Simulation summary

HSE06 run on Ca3Ni3(AsO4)4 [P21/c] finished: max abs(m) in Ni atomic spheres = 1.71 Bohr magnetons
r2SCAN shifted to the HSE06 gap run on Ba2DyBiO6 [Fm-3m] finished: direct absorption edge (α = 10 μm⁻¹) = 4.61 eV, linear absorption coefficient (direct transitions, 589 nm) = 0.00 per μm, ideal solar cell efficiency for a 0.5 μm thick absorber with direct absorption only = 0.0 %
PBEsol run on Nb2B [R3m], cell parameters taken from Zr2B finished: lowest zone-center optical phonon frequency (negative if imaginary) = -63.39 1/cm
r2SCAN run on Sr5Al6O14 [Cmc21] finished: phonon mean free path at 50% cumulative lattice thermal conductivity at 300 K (BTE, r2SCAN) = 32.1 nm, r2SCAN BTE 4ph share of heat-carrying phonon scattering at T = 300 K = 10.8 %
r2SCAN run on BaMgPd [P4/nmm] finished: B_0 = 24 GPa
PBEsol+DMFT run on HfNbSe4 [P-3m1] finished: largest long-lived d-shell local moment in the paramagnetic state = 0.240 Bohr magnetons, largest instantaneous d-shell magnetic moment = 1.718 Bohr magnetons, quasiparticle mass enhancement 1/Z = 1.176
r2SCAN+rVV10 run on chalcopyrite CuGaTe2 finished: mean Bader basin volume V_Bader of Cu = 16.8 Å3, mean Bader basin volume V_Bader of Ga = 18.1 Å3, mean Bader basin volume V_Bader of Te = 36.3 Å3
optB86b-vdW run on Ta4AuC2As [P-6m2], -0.8% biaxial strain in the (0001) plane finished: DOS near E_F (about ±0.2 eV) = 0.400 states/eV per atom
r2SCAN run on delafossite YCuO2 [R-3m], temp. 300 K finished: third- to second-order force ratio F_3/F_2 in percent at classical thermal displacements = 19, four-phonon percentage of the total scattering rate of heat-carrying phonons = 14, coherence contribution to lattice thermal conductivity in percent = 0.00
r2SCAN run on NaLaNb4O12 [I4/mmm] finished: E_form = -3.00 eV per atom
r2SCAN with HSE06 band edges run on Ag2SiO3 [P212121], Cl_O, on the 4a site, fractional coordinates 0.1, 0.94, 0.96 finished: (0/1+) CTL above the VBM = 1.93 eV, (0/1+) CTL below the CBM = 0.09 eV
r2SCAN+rVV10 run on PbBiHfO4Cl [P21/c] finished: E_form = -2.28 eV per atom